Computed values

Task: estimate the r2SCAN result for Na₂CuV₂O₄F₆·2H₂O(001) (P2₁/c, no. 14) (H-terminated, with H and O beneath).
Answer: average surface stress (fxx + fyy)/2 (positive in tension) 0.0 N/m